Simulation summary

[r²SCAN] Ti4C2BiSb [#187]: field gradient Vzz (Sb) = -28.2 ×10²¹ V/m², field gradient's asymmetry (Sb) = 0.00, quadrupole coupling size (Sb) = 370 MHz, highest NQR line (Sb) = 111 MHz
[r²SCAN] BaZn6Ge2 [#123]: mean Bader basin volume (Ba) = 26.0 Å³, mean Bader basin volume (Zn) = 15.4 Å³, mean Bader basin volume (Ge) = 24.3 Å³
[r²SCAN] (110) Ba2Cu3VS6 surface [#15], terminated by S over S and Ba: outer atoms move out from slab middle (S) = 0.12 Å
[r²SCAN] La12Ni6Te [Im-3]: absorption of a small sphere in water (400 to 700 nm) = 19 μm²/μm³, absorption of a small sphere in water (700 to 1350 nm) = 5.5 μm²/μm³
[r²SCAN] Mg2Pd3Ag2 [#166]: field gradient Vzz (Mg) = 1.41 ×10²¹ V/m², field gradient's asymmetry (Mg) = 0.00, quadrupole coupling size (Mg) = 6.79 MHz, highest NQR line (Mg) = 2.04 MHz, field gradient Vzz (Ag) = -4.32 ×10²¹ V/m², field gradient's asymmetry (Ag) = 0.00
[r2SCAN+rVV10] Rb6SnI8 [#148]: density = 3.95 g/cm³, energy above competing phases = 25 meV/atom, cohesive energy = 2.80 eV/atom
[r2SCAN+rVV10] Pnma YScO3 (100)/P21/c Ca3WO6 (010): work of separation = 2.78 J/m², shortest distance across = 2.01 Å, interface dipole = 0.24 eV
[AMSET without the carriers' screening of phonons (r2SCAN's bands fitted to HSE06's, with spin-orbit coupling)] AgZnAuSiTe4 [#82], temperature: 300, bands: hse06, carriers: electrons, doping: 19: mobility of electrons at 300 K by AMSET = 830 cm²/(V s), mobility of electrons at 300 K by AMSET along the second-best axis = 786 cm²/(V s), share of polar phonons in the pure crystal's scattering of electrons at 300 K = 94 %, rate at which polar phonons scatter electrons in the pure crystal at 300 K = 16.4 per ps, mobility with 10¹⁹ electrons per cm³ at 300 K by AMSET = 347 cm²/(V s), conductivity with 10¹⁹ electrons per cm³ at 300 K by AMSET = 556 S/cm
[GGA-PBEsol] HgAlSbTe [#160], temperature: 300: lattice thermal conductivity in its best direction at 300 K by the Boltzmann equation in PBEsol = 2.79 W/(m K), mean lattice thermal conductivity with one isotope of each element at 300 K by the Boltzmann equation in PBEsol = 2.41 W/(m K), share of the heat-carrying phonons' scattering that is by four-phonon collisions at 300 K by the Boltzmann equation in PBEsol = 28.4 %, free path beyond which half of the heat is carried at 300 K by the Boltzmann equation in PBEsol = 16.9 nm, lattice thermal conductivity along a at 300 K by the Boltzmann equation in PBEsol = 2.79 W/(m K), lattice thermal conductivity along b at 300 K by the Boltzmann equation in PBEsol = 2.79 W/(m K)
[r²SCAN] tetragonal spinel LiZnNbO4: elastic constant (C11) = 213 GPa, elastic constant (C12) = 66.5 GPa, elastic constant (C13) = 102 GPa, elastic constant (C33) = 164 GPa, elastic constant (C44) = 73.8 GPa, elastic constant (C66) = 29.4 GPa
[HSE] Cs2PuBr4F2 [#12]: calculated least direct gap = 2.44 eV
[r2SCAN and r2SCAN+rVV10] Hg2SO4 [#13]: highest polar longitudinal frequency = 1226 cm-1
[r2SCAN+rVV10] Tl4Y3PuTe8 [#166]: formation energy = -1.20 eV per atom
[r²SCAN] LaRh2In5 [#71]: electrons per atom (filled shells, In 5s) = 1.0, band centre from the Fermi level (filled shells, In 5s) = -5.87 eV, electrons per atom (filled shells, In 5p) = 2.0, band centre from the Fermi level (filled shells, In 5p) = -3.23 eV
[PET-OMAD-S (machine-learned potential)] CdGa4P4Se [#160]: formation energy = -0.40 eV per atom
[r2SCAN+rVV10] pharmacolite (CaHAsO4·2H2O): electron mass (at 8° from a) = 0.52 m_e, electron mass (at 8° from the normal to the ab plane) = 0.53 m_e, electron mass (along b) = 0.55 m_e
[r²SCAN] Cu4CdZnSn2S8 [#111], for T = 300 K: cubic forces at classical thermal displacements percent of harmonic = 22, four phonon percent of heat carrying phonons scattering = 20, tunnelling percent of conductivity = 3
[r2SCAN+rVV10] BaTh2ZnP4 [Cmcm]: quadrupole coupling size (Th) = 458 MHz, highest NQR line (Th) = 133 MHz, field gradient Vzz (Zn) = 1.47 ×10²¹ V/m², field gradient's asymmetry (Zn) = 0.88, quadrupole coupling size (Zn) = 4.33 MHz, highest NQR line (Zn) = 1.17 MHz
[r2SCAN+rVV10 shifted to the HSE06 gap] C20H10CoN12 [P-1]: onset of direct absorption at 1 per μm = 4.05 eV, calculated onset above band gap = 0.52 eV, onset of direct absorption at 10 per μm = 4.23 eV, direct absorption at 589 nm = 0.00 per μm, efficiency of an ideal solar cell 0.5 μm thick by direct absorption = 0.1 %
[r2SCAN+rVV10] Cs2SrInSb2 [#72]: mean Bader basin volume (Cs) = 44.4 Å³, mean Bader basin volume (Sr) = 22.6 Å³, mean Bader basin volume (In) = 30.0 Å³, mean Bader basin volume (Sb) = 56.0 Å³
[r2SCAN+rVV10] La2ZrSe5 [#62], for T = 600 K: cubic forces at classical thermal displacements percent of harmonic = 22, four phonon percent of heat carrying phonons scattering = 17, tunnelling percent of conductivity = 34
[HSE] C19H16N2OS [#1]: calculated band gap = 2.82 eV
[HSE06 + spin-orbit coupling] Bi3InO7 [C2221]: undoped Seebeck coefficient (300 K) = -314 μV/K, undoped Seebeck coefficient (600 K) = -106 μV/K, undoped Seebeck coefficient (900 K) = -40 μV/K
[r²SCAN] theta-TaN, Sb in dilute solid solution (remark: it replaces Ta): heat of solution at saturation = 4.52 eV, change of volume = 4.9 Å³ per solute atom